Computed values

Cd2OS in I-42d, neutral V_O center, O-rich by r²SCAN => defect formation energy 2.98 eV
Y2RhSi2 in C2/m, neutral Y_Rh center, 30-atom cell, from the pure elements by TM (remark: doubtful: it includes the strain energy of another functional's geometry) => defect formation energy 2.68 eV
In3AsSe3 in Pmm2, neutral V_Se center, Se-rich by r²SCAN => defect formation energy 1.36 eV
WPd12In3 in P4/mmm, neutral Pd vacancy (site 4 of 5), 32-atom cell, from the pure elements by LAK (remark: doubtful: it includes the strain energy of another functional's geometry) => defect formation energy 1.18 eV
Mg2CrTaN4 in P2/m, neutral N vacancy, site 2m at 0.25 0 0.73, N-rich by r²SCAN => defect formation energy 2.73 eV
PdRh2Se4 in I4_1/amd, neutral V_Rh center, 28-atom cell, from the pure elements by PET-OMat-S (machine-learned potential) => defect formation energy 2.10 eV
Pb4SnS3Se2 in Imm2, neutral Sn_S center (site 3 of 3), 30-atom cell, from the pure elements by r2SCAN+rVV10 => defect formation energy 3.10 eV
A-site-ordered perovskite AgCu3V4O12, neutral vanadium-on-Cu antisite defect, 40-atom cell, from the pure elements by r²SCAN (remark: doubtful: the cells may be in different spin or electronic states, so their differences needn't come from the stated change) => defect formation energy -4.85 eV
BaTiO3 in Pm, neutral V_O center (next to 2 Ti), 30-atom cell, from the pure elements by GGA-PBEsol (remark: doubtful: the cell, or its vacuum, may be too small for this result) => defect formation energy 5.50 eV
BaPd4SnP2 in P4/mmm, neutral V_Ba center, 32-atom cell, from the pure elements by r2SCAN+SOC (remark: doubtful: it includes the strain energy of another functional's geometry) => defect formation energy 3.78 eV
β-MoB2 in R-3m, neutral V_Mo center, Mo-rich by r²SCAN => defect formation energy 2.98 eV
Ga2Al4N3P3 in Cm, neutral V_Ga center (3-fold site), 24-atom cell, from the pure elements by PET-OMat-S (machine-learned potential) => defect formation energy 4.35 eV
ordered Ga0.875Al0.125P in F-43m, neutral V_Ga center, site 4a at 0 0 0, Ga-rich by r²SCAN => defect formation energy 4.88 eV
ZnGaAlO4 in Imma, neutral Zn vacancy, Zn-rich by r²SCAN => defect formation energy 7.39 eV
BeCdSn2P4 in I-4, neutral V_Be center, Be-rich by r²SCAN => defect formation energy 3.12 eV
ordered GaAs0.875P0.125 in F-43m, neutral V_P center, P-rich by r²SCAN => defect formation energy 4.08 eV